Simulation summary

r2SCAN shifted to the HSE06 gap predicts that TiNpNaO6 (P-31c, No. 163) has a refractive index at long wavelengths of 2.16, an electronic permittivity of 4.67, a refractive index at 589 nm of 2.26, a birefringence at long wavelengths of 0.325, a birefringence at 589 nm of 0.376 and a Abbe number of 15. r2SCAN+SOC predicts that Ti2Zr2N3 (C2/m, No. 12) has a density of states within about 0.2 eV of the Fermi level of 0.461 states/eV per atom. vdW-DF-C09 predicts that LaNiGe (P4/nmm) has a density of states within about 0.4 eV of the Fermi level of 0.841 states/eV per atom. HSE06 gives Hg2Zn4S5Se (R3m) (remark: without LO-TO splitting) a highest zone-center phonon of 334 cm⁻¹. r2SCAN + spin-orbit coupling gives GaNi5 (Cmmm, No. 65) a spin magnetisation of 0.41 T. r2SCAN predicts that Rh2Co2YB4 (P42mc, No. 105) has an electrons per atom (filled shells, B 2p) of 2.5 and a band centre from the Fermi level (filled shells, B 2p) of -4.62 eV. r2SCAN gives IrNi2W (I-4m2, No. 119) a unscreened plasma energy of free electrons of 4.61 eV, a least unscreened plasma energy over polarisations of 4.48 eV, a lowest plasmon of 16.49 eV, a sunlight absorbed by an opaque piece of 40 %, a daylight through a 10 nm film of 13 % and a width of hyperbolic range of 0.00 eV. r2SCAN+rVV10 predicts that AgAuAl2Te4 (I-4) has an isochoric specific heat at 298 K of 0.217 J/(g K). r2SCAN gives Co3Ti3GeSi2 (P-6, No. 174) (+3% uniaxial strain along [0001], other dimensions held) a theoretical band gap of 0.00 eV. HSE06 gives ordered Rb0.25K0.75TlBr2 (R-3m, No. 166) a theoretical band gap of 4.03 eV. HSE06 predicts that F on Se's site in HgZnSe2 (I-42d) has a transition level above valence band (+1/0) of 1.00 eV and a transition level below conduction band (+1/0) of 0.00 eV. r2SCAN predicts that Zn5IrLa2 (Cmcm, No. 63) has a permittivity at 633 nm (ε1) of -8.5 and a permittivity at 633 nm (ε2) of 17. LDA predicts that SnPt2SSe5 (P3m1) (+3% biaxial strain in the (0001) plane) has a density of states within about 0.2 eV of the Fermi level of 0.170 states/eV per atom. r2SCAN predicts that Ti2N2F (I4/mmm, No. 139) has an interband ε2 (0.5 eV) of 0.92, an interband ε2 (0.75 eV) of 1.3, an interband ε2 (1 eV) of 3.5, an interband ε2 (1.25 eV) of 6.5, an interband ε2 (1.5 eV) of 5.7 and an interband ε2 (2 eV) of 3.0. r2SCAN predicts that the (130) surface of V3BO (Cmcm) has a surface energy of 2.05 J/m². r2SCAN gives LaAg10Al2 (Fmmm) a colour CIELAB (L*) of 87, a colour CIELAB (a*) of 1, a colour CIELAB (b*) of 5 and a colour CIELAB (C*) of 5.